intermetallic BaLa₂Co [P3̄m1, #164], (101̄0) surface, 10.5 Å thick film by HSE06 → work function 2.38 eV